r²SCAN predicts that ZrPt<sub>2</sub>Au (space group I4/mmm, #139) has a daylight transmittance of a 10 nm film of 19 %, an energy width ΔE of the hyperbolic window of 0.16 eV and a mean imaginary dielectric constant ε₂ due to interband transitions at wavelengths of 800 to 2500 nm of 7.4. PBEsol gives Nb<sub>2</sub>RhNiCu<sub>2</sub>Al<sub>2</sub> (space group P-4m2, #115) a formation energy per atom of -0.36 eV/atom. r²SCAN predicts that Ta<sub>2</sub>NiPd<sub>9</sub> (space group P4/mmm, #123) has a max. atomic-sphere spin moment m<sub>s</sub> of 1.17 μ_B. PBEsol predicts that Mn<sub>2</sub>Fe<sub>2</sub>Ni (space group I4mm, #107) (+0.5% uniaxial strain along [001]) (remark: doubtful) has a lowest Γ-point phonon frequency excluding acoustic modes (imaginary reported as negative) of 120.9 cm-1. r2SCAN+rVV10 predicts that Pm-3m BaNbO3(110) on F-43m SiGe(110) has a closest atomic contact across the interface of 1.73 angstrom and an interface dipole of -1.58 eV. HSE06 predicts that a Cr substitutional on C in 4H-silicon carbide (site 2a at 0 0 0.19) (remark: further charges may be stable) has a no-phonon line energy for hole trapping by the defect in charge state 0 of 2.19 eV, a Franck–Condon relaxation energy on hole trapping by the 0 charge state of 0.49 eV, a mean phonon energy ħω for hole capture at q = 0 of 63 meV, a lower bound to the Huang-Rhys S factor for hole capture at a centre in charge state 0 of 7.8, a classical barrier ΔE<sub>b</sub> for non-radiative hole capture in the 0 charge state of 1.46 eV and an E<sub>em</sub> (radiative h⁺ capture, initial charge 0) of 1.70 eV. r²SCAN gives Zr<sub>3</sub>AuAl<sub>3</sub>Si<sub>2</sub> (space group P-62m, #189) an average net Bader charge per Zr atom of 1.35 e, an average net Bader charge per Au atom of -3.16 e, an average net Bader charge per Al atom of 1.37 e and an average net Bader charge per Si atom of -2.50 e. PET-OMat-S+D3(BJ) (machine-learned potential) predicts that wurtzite beryllium selenide has an atomic volume of 16.7 A^3/atom.